Calculated properties

## Rb2Pt(CO3)2 [C2/m]
r²SCAN results
energy above hull: 21 meV/atom
cohesive energy: 5.09 eV/atom
density: 4.67 g/cm³
formation energy with spin-orbit coupling: -1.505 eV/atom

## Sc3Se [Cmcm]
r²SCAN results
elastic constant (C44): 35.3 GPa
elastic constant (C55): 77.7 GPa
elastic constant (C66): 47.2 GPa

## Ca2LuPt7P3 [I-4m2]
SevenNet-l3i5 (machine-learned potential) results
elastic constant C44: 32.23 GPa
Poisson's ratio (Hill average): 0.396
longitudinal speed of sound in a polycrystal: 3.886 km/s
transverse speed of sound in a polycrystal: 1.610 km/s
elastic Debye temperature: 208.1 K

## NpGeBr6 [C2/m]
r2SCAN+rVV10 results
energy of formation: -1.2 eV/atom

## Ca3Hg2As4 [C2/m]
r2SCAN+SOC results
remark: doubtful: it includes the strain energy of another functional's geometry
energy of formation: -0.9 eV/atom

## TaRh8 [I4/mmm]
r²SCAN results
field gradient Vzz (Ta): -1.24 ×10²¹ V/m²
field gradient's asymmetry (Ta): 0.00
quadrupole coupling size (Ta): 95.0 MHz
highest NQR line (Ta): 20.4 MHz

## La3Cr2CmV2O12 [Pmm2]
HSE06 results
calculated band gap: 2.4 eV

## ZrSe2Br2 [C2/m]
r2SCAN+D3(BJ) results
lowest optical phonon at the zone centre (negative if imaginary): 53.26 cm⁻¹